tetragonal Pt8Ta in I4/mmm; r2SCAN+SOC; ΔE_f: -0.41 eV atom⁻¹
monoclinic K5NpS6 in C2/m; r2SCAN+rVV10; ΔE_f: -1.32 eV atom⁻¹
cubic N2O6Sr in Pa-3; DFT-r2SCAN; ΔE_f: -1.17 eV atom⁻¹; vs experimental value: formation enthalpy -975.9 kJ/mol (298 K)
orthorhombic FeO3Y in Pnma; B3LYP; ΔE_f: -2.87 eV atom⁻¹
Gd3Pt2In3 in P-62m; SevenNet-0 (machine-learned potential); ΔE_f: -0.92 eV atom⁻¹
tetragonal Bi2Zr in I4/mcm; r2SCAN+rVV10; ΔE_f: -0.38 eV atom⁻¹
rhombohedral Al3Co4Si in R3; PET-OMat-S (machine-learned potential); ΔE_f: -0.49 eV atom⁻¹
orthorhombic Ba2InS5Te in Cmc2_1; r2SCAN+rVV10; ΔE_f: -1.33 eV atom⁻¹
chalcopyrite AgAlSe2; HSE06+D3; ΔE_f: -0.70 eV atom⁻¹
rhombohedral Ge2La2Te in R-3m; r2SCAN+rVV10; ΔE_f: -1.25 eV atom⁻¹
trigonal Br6PbRbTl in P312; PBEsol+D3 (remark: doubtful: it relaxed to a cell whose proportions differ from the given one's by over 8%); ΔE_f: -1.34 eV atom⁻¹
trigonal GaO3Si in P-31m; DFT-r2SCAN; ΔE_f: -2.29 eV atom⁻¹